Simulation summary

Within rev-vdW-DF2, 1T-HfSe2 (space group P-3m1) (+1.6% uniaxial strain along [1-100], other dimensions held) is found to have a lowest optical phonon at the zone centre (negative if imaginary) of 86.85 cm⁻¹.
Within DFT-PBEsol, Fe3Ga (space group Immm, #71) is found to have a lowest optical phonon at the zone centre (negative if imaginary) of 138.7 cm⁻¹.